DFT results

DFT (r2SCAN) run on Al4In2P3As3 (P3m1) finished: volume of the unit cell = 280.5 Å³, number of atoms in the cell = 12
r2SCAN+rVV10 run on C12H12FNO3 (P-1) finished: volume of the unit cell (Z = 2) = 520.8 Å³